DFT results

compound; symmetry; system; method; remark; result
Ca2 Fe1 Ge4 Pt3; #115; -; DFT-r2SCAN; -; electronic density of states N(EF) with SO coupling 0.39 per eV per atom
In2 O6 W1; #19; -; DFT-r2SCAN; -; "⟨V_Bader⟩(In) 11.7 Å³; ⟨V_Bader⟩(W) 8.5 Å³; ⟨V_Bader⟩(O) 13.2 Å³"
Cr3 Se8 Sn2; #12; at 600 K; DFT-r2SCAN; "metallic, and in good metals electrons carry most of the heat; the lattice part leaves out scattering by electrons, so may be too high"; "lattice thermal conductivity along the a axis within a single 100 nm grain 0.87 W/mK; κL along b in a single 100 nm grain 1.1 W/mK; lattice thermal conductivity along the c axis within a single 100 nm grain 0.64 W/mK"
Ba1 Cu3 H2 O10 V2; #2; -; r2SCAN+U; -; "size of the V NMR quadrupolar coupling CQ 1.47 MHz; highest-frequency V NQR line 0.305 MHz; principal component of the electric field gradient at the hydrogen site 2.46 ×10²¹ V/m²; H quadrupolar asymmetry parameter ηQ 0.01; size of the H NMR quadrupolar coupling CQ 0.170 MHz; highest-frequency H NQR line 0.128 MHz"